Simulation summary

We ran r2SCAN on Fe13Co3 [P4/mmm] and found that its unit-cell volume (Z = 1) is 184.0 Å³.
We ran r2SCAN on Ca2Pt4ZnSn3 [P-4m2] and found that its cell volume is 213.0 Å³ and its number of atoms in the cell is 10.
When W2TaSi3 [Cm] is calculated with r2SCAN, the unit cell volume (12 atoms) is 178.0 Å³.
When monoclinic CuCrF6 [P21/c] is calculated with r2SCAN+U, the volume of the conventional unit cell (16 atoms) is 179.8 Å³ and the volume per atom is 11.24 Å³.
We ran CHGNet 0.3.0 (machine-learned potential) on BaCo2As2 [I4/mmm] and found that its unit cell volume (10 atoms) is 199.2 Å³.
When trigonal In3AlNAs3 [P3m1] is calculated with GFN1-xTB (tight binding), the cell volume V is 181.5 Å³, the number of atoms in the cell is 8 and the volume per atom is 22.69 Å³.
When tetragonal NaZn2GaO4 [I-42m] is calculated with r2SCANh+SOC, the cell volume V is 194.4 Å³, the number of atoms in the cell is 16 and the volume per atom is 12.15 Å³.
When rock-salt LaTe [Fm-3m] is calculated with PBEsol, the conventional cell volume (Z = 4) is 260.9 Å³.